First-principles data

Within r2SCAN+rVV10, InGa2N3 in Cmc21 is found to have a hole effective mass in the heaviest direction of 1.81 mₑ, a separation ΔE between the top valence band and the next lower band at the hole band edge of 0.00 eV, a minimum energy spacing between the highest and second-highest valence bands near the band edge of 0.00 eV and an abs(Ev↑ − Ev↓) of 0.00 eV.